Computed values

Formula, Space group, System, Theory, Result
trigonal GST-147, -, -0.75% uniaxial strain parallel to [112̄0], r2SCAN+rVV10, lowest zone-center optical phonon frequency (negative if imaginary) 10.82 1/cm
Lu2Si4CN6, P21/c, -, DFT (r2SCAN), formation energy from the elements -1.4 eV/atom
In3AlSb2As2, Pmm2, -, r2SCAN+SOC, "E_mix (ref. In₃AlAs₄ and In₃AlSb₄, both Pmm2) 25.87 meV atom⁻¹"
monoclinic LiRu₈Si₁₆, C2/m, non-spin-polarized, DFT (r2SCAN), formation energy from the elements -0.5 eV/atom
"Cu (110) [Fm3̄m] covered by Fe (110) [Im3̄m], fit 4", -, -, r2SCAN+rVV10, interfacial work of separation 3.50 J/m2; shortest interfacial contact distance 2.31 angstrom; contact potential difference Φ(film) − Φ(substrate) 0.290 eV
orthorhombic Ca₆Pt₅Au, Immm, -, DFT (r2SCAN), spectral width of the indefinite-permittivity range 0.00 eV; average interband ε₂ between 800 and 2500 nm 35
monoclinic ordered Ba₀.₅Sr₁.₅ZnAsSb, Pm, -, hybrid DFT (HSE06), volume 32 Å3/atom
CdSe (110) [F4̄3m] covered by ZnRh₂O₄ (110) [Fd3̄m], -, -, r2SCAN+rVV10, interfacial work of separation 1.87 J/m2; shortest interfacial contact distance 2.15 angstrom; dipole-induced potential shift at the interface -0.06 eV